DFT results

Q: What does r2SCAN give for BaLaPd2P2 (P-3m1)?
A: The convex hull distance ΔE_hull is 0.0 meV per atom, the atomization energy per atom is 4.78 eV atom⁻¹, the total DOS at the Fermi energy is 0.24 per eV per atom, the unrenormalised electronic heat capacity coefficient is 3.42 mJ/(mol K²) and the volumetric mass density is 6.70 g/cc.

Q: What does r2SCAN+rVV10 give for InSiTe3 (C2/m, no. 12)?
A: The isochoric heat capacity CV at T = 50 K is 59.0 J/(mol K), the isochoric heat capacity CV at T = 100 K is 90.0 J/(mol K), the isochoric heat capacity CV at T = 200 K is 110.5 J/(mol K), the isochoric heat capacity CV at T = 298 K is 117.5 J/(mol K), the isochoric heat capacity CV at T = 600 K is 122.5 J/(mol K) and the isochoric heat capacity CV at T = 1000 K is 124.0 J/(mol K).

Task: estimate the r2SCAN result for La2Ni3SnGe4 (P-4m2).
Answer: convex hull distance ΔE_hull 77 meV per atom, atomization energy per atom 4.67 eV atom⁻¹, total DOS at the Fermi energy 0.35 per eV per atom, unrenormalised electronic heat capacity coefficient 8.2 mJ/(mol K²), volumetric mass density 7.74 g/cc and formation enthalpy with spin-orbit coupling -0.612 eV atom⁻¹

Q: What does r2SCAN give for AgCrSnSe2S2 (Imm2, no. 44)?
A: The S_vib(50 K) is 28.7 J/(mol K), the S_vib(100 K) is 81.2 J/(mol K), the S_vib(200 K) is 171.5 J/(mol K), the S_vib(298 K) is 233.8 J/(mol K), the S_vib(600 K) is 351.4 J/(mol K) and the S_vib(1000 K) is 439.6 J/(mol K).

Task: estimate the r2SCAN+DMFT at 600 K with a fixed double counting result for ErNiAl4 (Cmcm, no. 63) (remark: 4f levels left out).
Answer: magnetic-ion contribution to the states at the poorer edge of the DMFT gap (0 if there is no gap or a wide band sets it) 0.00 % and electronic heat capacity coefficient by DMFT 3.90 mJ/(mol K²)

Task: estimate the PBEsol+DMFT result for MoIr3 (I4/mmm).
Answer: Sommerfeld parameter γ 8.372 mJ/(mol K²)

Q: What does PBEsol give for Al3In3P4As2 (P3m1, no. 156)?
A: The lowest optical-branch frequency at the BZ center (negative for an imaginary mode) is 33.26 cm-1, the directionally averaged linear coefficient of thermal expansion (CTE) at 300 K is 2.294 ×10⁻⁶ K⁻¹, the Grüneisen coefficient at a temperature of 300 K is 0.315, the CP(T = 300 K) is 266.3 J/(mol K) and the entropy at 298.15 K is 366.1 J/(mol K).

Q: What does r2SCAN give for Y2Pd2In (P4/mbm, no. 127)?
A: The S_vib(50 K) is 33.5 J/(mol K), the S_vib(100 K) is 91.0 J/(mol K), the S_vib(200 K) is 168.0 J/(mol K), the S_vib(298 K) is 216.0 J/(mol K), the S_vib(600 K) is 302.0 J/(mol K) and the S_vib(1000 K) is 365.5 J/(mol K).

Task: estimate the r2SCAN+rVV10 result for K2U2HfTe6 (C2/m, no. 12).
Answer: convex hull distance ΔE_hull 35 meV per atom, atomization energy per atom 4.37 eV atom⁻¹, total DOS at the Fermi energy 0.05 per eV per atom, unrenormalised electronic heat capacity coefficient 1.4 mJ/(mol K²), volumetric mass density 6.07 g/cc and formation enthalpy with spin-orbit coupling -1.120 eV atom⁻¹

Task: estimate the r2SCAN result for IrPS (P213, no. 198).
Answer: S_vib(50 K) 2.7 J/(mol K), S_vib(100 K) 12.6 J/(mol K), S_vib(200 K) 38.1 J/(mol K), S_vib(298 K) 60.6 J/(mol K), S_vib(600 K) 107.4 J/(mol K) and S_vib(1000 K) 144.6 J/(mol K)

Q: What does PBEsol+DMFT give for Pt5PdCo6 (Immm)?
A: The Sommerfeld parameter γ is 312.8 mJ/(mol K²).

Task: estimate the PBEsol result for MgSiN2 (P3m1).
Answer: entropy at 298.15 K 47.76 J/(mol K)

Task: estimate the PET-MAD, harmonic, at constant volume, on a structure that the potential relaxed and DFT didn't result for Ba2TiSiP4 (Fddd).
Answer: harmonic phonon heat capacity at 298 K calculated with a machine-learned potential 178.4 J/(mol K)

Task: estimate the r2SCAN, harmonic, at constant volume result for TlCu2SbS4 (Ama2, no. 40) (element: Tl).
Answer: CV(298 K) from r2SCAN harmonic phonons 186.4 J/(mol K)

Q: What does r2SCAN+rVV10 give for Ba2MgPd2 (R-3m, no. 166)?
A: The convex hull distance ΔE_hull is 49 meV per atom, the atomization energy per atom is 3.51 eV atom⁻¹, the total DOS at the Fermi energy is 0.47 per eV per atom, the unrenormalised electronic heat capacity coefficient is 5.50 mJ/(mol K²) and the volumetric mass density is 4.86 g/cc.

Task: estimate the r2SCAN result for MgRh3B (P63/mmc, no. 194).
Answer: convex hull distance ΔE_hull 66 meV per atom, atomization energy per atom 5.24 eV atom⁻¹, total DOS at the Fermi energy 0.82 per eV per atom, unrenormalised electronic heat capacity coefficient 9.65 mJ/(mol K²) and volumetric mass density 8.63 g/cc